DFT-r2SCAN predicts that ScZrCSe (P6₃mc) has a width of hyperbolic range of 0.63 eV and a mean interband ε2 from 800 to 2500 nm of 2.5.
r2SCAN+rVV10 predicts that Ga2Te2S (Cc) has a calculated least direct gap of 0.69 eV and a calculated band gap with spin-orbit coupling of 0.63 eV.
DFT-r2SCAN gives AuBe5-type ZrCu₅ a highest mode slope of 4.5 cm-1/GPa, a highest mode Gruneisen parameter of 1.97, a least Gruneisen parameter of modes from 50 cm-1 of 1.0 and a bulk modulus of 155 GPa.
DFT-r2SCAN predicts that FeZnTi₂O₆ (R3) has a net moment of 0.40 μB per atom.
DFT-r2SCAN gives a disordered solid solution of Sc₀.₇Ti₂.₃InN (Pm-3m) a volume of 15.4 Å³ per atom.
DFT-r2SCAN gives NbCoRuIr (Pmmm) a log moment slope with log volume of 3.42 and a hydrostatic bulk modulus of 255 GPa.
OFR2 predicts that HfTaNbAu (F-43m) has an energy of formation of -0.08 eV per atom.
DFT-HSE06 gives the BaAgScSe₂S(001) surface (Cmcm) (outermost layer half a plane of BaAgS, subsurface Se, from the bulk band edges) a surface ionization energy of 4.43 eV.
GW (G0W0 from r2SCAN) gives CdInPSe (R3m) (on the lattice of CdInPS) a calculated band gap of 1.59 eV.
DFT-r2SCAN predicts that Li₂SrHfO₄ (I-42m) has a volume of 12.6 Å³ per atom.
DFT-r2SCAN gives bixbyite holmium(III) oxide (at 300 K) a frequency below which heat is carried (50%) of 47 cm-1 and a frequency below which heat is carried (90%) of 115 cm-1.
r2SCAN+rVV10 gives KTl2NbS4 (Pmn21) a calculated band gap of 2.08 eV.
DFT-HSE06 predicts that baryte (barium sulfate) has an electronic permittivity of 2.65, a refractive index of 1.63, a birefringence of 0.014, a reflectance below the gap of 0.057 and an electronic polarisability of 7.39 Å³ per formula unit. When BaSO4 (Pnma) is measured, the refractive index is 1.636 (barite) and the size of the birefringence is 0.012 (baryte, single crystal, at 589 nm).
r2SCAN with HSE06 band edges gives an oxygen-site vacancy in La₂Cu₂O₂TeS (P4mm) (in the growth that favours it most) (remark: further charges may be stable) a formation energy with Fermi level at valence band top (charge +2) of 1.01 eV, a formation energy with Fermi level at valence band top (charge +1) of 1.68 eV and a formation energy with Fermi level at valence band top (charge 0) of 3.28 eV.
SevenNet-l3i5 (machine-learned potential) predicts that Pd₃CuAu₂In₆ (R-3) has a lowest optical phonon at the zone centre (negative if imaginary) of 27.54 cm⁻¹.
r2SCAN+rVV10 gives AgInTeS (I2₁2₁2₁) an energy of formation of -0.41 eV per atom.
r2SCAN+rVV10 gives Mn₂TaSe₆ (C2/m) a field gradient Vzz (Mn) of 1.50 ×10²¹ V/m², a field gradient's asymmetry (Mn) of 0.16, a quadrupole coupling size (Mn) of 11.9 MHz, a highest NQR line (Mn) of 3.56 MHz, a field gradient Vzz (Ta) of 15.5 ×10²¹ V/m² and a field gradient's asymmetry (Ta) of 0.40.
DFT-HSE06 gives a defect pair of a hydrogen interstitial defect and a strontium-on-hafnium substitution in hafnia (Pca2₁) a binding energy (positive if they attract) (Fermi level at mid-gap) of 0.51 eV, a binding energy (positive if they attract) (Fermi level at the conduction band's bottom) of 0.36 eV and a binding energy (positive if they attract) (between neutral defects) of 4.62 eV.
r2SCAN+rVV10 predicts that KSn₂Sb₂ (R-3m) has an energy of formation of -0.26 eV per atom.
r2SCAN+rVV10 predicts that RbLi₂IBr₂ (P2₁/m) has a distance to the next valence band of 0.00 eV.
DFT-r2SCAN predicts that Pd₂CuZn₃Al₃ (P-62m) has a calculated band gap of 0.00 eV.
r2SCAN+rVV10 gives Na₃BaSr₂Sb₃ (Amm2) a shear modulus of 23.2 GPa, a Young's modulus of 55.9 GPa, a Poisson ratio of 0.20, a density of 4.23 g/cm³, a hydrostatic bulk modulus of 31.3 GPa and a universal anisotropy index of 0.10.
the learned potential PET-MAD, at its own relaxed structure and not DFT's predicts that Sr₂Zn₂SiN₄ (Ibam) has a volume in a learned potential, at its own relaxed structure of 19.82 Å³ per atom, a formation energy in a learned potential, at its own relaxed structures of -0.745 eV per atom and an energy above rivals in a learned potential, at its own relaxed structures of 122 meV per atom.
DFT-r2SCAN predicts that Ti₅NbAl₄ (P4/mmm) has an interband ε2 (3 eV) of 14 and an interband ε2 (5 eV) of 8.1.
DFT-r2SCAN predicts that LaCuP (I4₁md) has a resistivity from phonons at 300 K (in the basal plane) of 79.59 μΩ cm, a resistivity from phonons at 300 K (along c) of 98.24 μΩ cm, an electron-phonon coupling constant λ of 0.626 and an electrons' mean free path at 300 K of 2.763 nm.
OFR2 predicts that AgCuPbSiTe₄ (I-4) has a volume of 30.7 Å³ per atom.
optB88-vdW predicts that Ti₂Mo₂S₅Se₃ (P3m1) (+3.38% shear strain between [11-20] and [1-100]) has a density of states within about 0.4 eV of the Fermi level of 0.284 states/eV per atom.
DFT-PBEsol gives Na₂AgPO₄ (I-42m) a mean electron mass of 0.46 electron masses.
DFT-r2SCAN gives the Sr₇GeN₆(112) surface (Pbcn) (outermost layer 2 Sr (out of Sr₃N), subsurface SrN (out of Sr₃N) and Sr) a surface energy of 0.86 J/m².
DFT-PBEsol predicts that Cd₂Pb₂S₃Se (Pmm2) has a lowest optical phonon at the zone centre (negative if imaginary) of -39.88 cm⁻¹.
DFT-r2SCAN gives the Ac₂GaN₃(010) surface (C2/c) a surface ionization energy of 1.95 eV.
r2SCAN with HSE06 band edges predicts that a hydrogen interstitial defect in Sr₄Hf₃SnO₁₂ (P-1) (in the growth that favours it most) has a formation energy with Fermi level in mid gap of 1.27 eV.